Crystal & Symmetry & Method & Result \\
\hline
LaTiBi3 & Pbcm & r2SCAN+rVV10 & n(La 5d) per atom summed over filled states 2.1; n(La 4f) per atom summed over filled states 0.2; centre of gravity of the occupied La 4f states with respect to the Fermi energy -1.50 eV; n(Ti 3d) per atom summed over filled states 2.9; centre of gravity of the occupied Ti 3d states with respect to the Fermi energy -1.50 eV; n(Bi 6s) per atom summed over filled states 1.7 \\
Hf₂TaSi₂ & P4/mbm & r²SCAN & n(Hf 5d) per atom summed over filled states 3.2; centre of gravity of the occupied Hf 5d states with respect to the Fermi energy -2.44 eV; n(Ta 5d) per atom summed over filled states 4.1; centre of gravity of the occupied Ta 5d states with respect to the Fermi energy -1.80 eV; n(Si 3p) per atom summed over filled states 2.9; centre of gravity of the occupied Si 3p states with respect to the Fermi energy -3.56 eV \\
Mg3Zn2In & Cmmm & r²SCAN & n(Zn 3d) per atom summed over filled states 10; centre of gravity of the occupied Zn 3d states with respect to the Fermi energy -7.63 eV; n(In 5s) per atom summed over filled states 1.6; centre of gravity of the occupied In 5s states with respect to the Fermi energy -5.80 eV; n(In 5p) per atom summed over filled states 3.4; centre of gravity of the occupied In 5p states with respect to the Fermi energy -3.17 eV \\
LaPdSnGe & Cmcm & r²SCAN & n(Sn 5s) per atom summed over filled states 1.3; centre of gravity of the occupied Sn 5s states with respect to the Fermi energy -7.75 eV; n(Sn 5p) per atom summed over filled states 2.8; centre of gravity of the occupied Sn 5p states with respect to the Fermi energy -2.65 eV; n(Ge 4s) per atom summed over filled states 1.4; centre of gravity of the occupied Ge 4s states with respect to the Fermi energy -8.75 eV \\
MoCo₂Ge₃ & Pmc2₁ & r²SCAN & n(Ge 4p) per atom summed over filled states 2.8; centre of gravity of the occupied Ge 4p states with respect to the Fermi energy -3.40 eV \\
Sc₂O₂IBr & C2/m & r2SCAN+rVV10 & n(Sc 3d) per atom summed over filled states 1.3; scandium 3d band centre (filled states only, valence band top at zero) -3.64 eV; n(O 2p) per atom summed over filled states 4.9; oxygen 2p band centre (filled states only, valence band top at zero) -3.82 eV; n(I 5p) per atom summed over filled states 5.4; iodine 5p band centre (filled states only, valence band top at zero) -1.44 eV \\
Ca2AgGe & P4/mmm & r²SCAN & n(Ag 4d) per atom summed over filled states 9.9; centre of gravity of the occupied Ag 4d states with respect to the Fermi energy -4.87 eV; n(Ge 4s) per atom summed over filled states 1.8; centre of gravity of the occupied Ge 4s states with respect to the Fermi energy -7.92 eV; n(Ge 4p) per atom summed over filled states 3.9; centre of gravity of the occupied Ge 4p states with respect to the Fermi energy -1.58 eV \\
Ba₂ZnIn₃Sn₄ & P4̄m2 & r²SCAN & n(In 5p) per atom summed over filled states 2.2; centre of gravity of the occupied In 5p states with respect to the Fermi energy -3.72 eV; n(Sn 5s) per atom summed over filled states 1.5; centre of gravity of the occupied Sn 5s states with respect to the Fermi energy -7.42 eV; n(Sn 5p) per atom summed over filled states 3.1; centre of gravity of the occupied Sn 5p states with respect to the Fermi energy -2.78 eV \\
Sc₂ZnIn₃ & Fmmm & r²SCAN & n(In 5p) per atom summed over filled states 2.6; centre of gravity of the occupied In 5p states with respect to the Fermi energy -3.12 eV \\
Sr₂TiPd₃Sb₄ & P4̄m2 & r²SCAN & n(Ti 3d) per atom summed over filled states 2.9; centre of gravity of the occupied Ti 3d states with respect to the Fermi energy -1.58 eV; n(Pd 4d) per atom summed over filled states 9.4; centre of gravity of the occupied Pd 4d states with respect to the Fermi energy -3.25 eV; n(Sb 5s) per atom summed over filled states 1.7; centre of gravity of the occupied Sb 5s states with respect to the Fermi energy -9.77 eV \\
BaSr11Al4O16F4 & P422 & r²SCAN & n(F 2p) per atom summed over filled states 5.8; fluorine 2p band centre (filled states only, valence band top at zero) -4.64 eV \\
YPd₂F₈ & C2/m & r²SCAN & n(Y 4d) per atom summed over filled states 0.9; centre of gravity of the occupied Y 4d states with respect to the Fermi energy -5.26 eV; n(Pd 4d) per atom summed over filled states 8.1; centre of gravity of the occupied Pd 4d states with respect to the Fermi energy -2.64 eV; n(F 2p) per atom summed over filled states 5.6; centre of gravity of the occupied F 2p states with respect to the Fermi energy -4.67 eV \\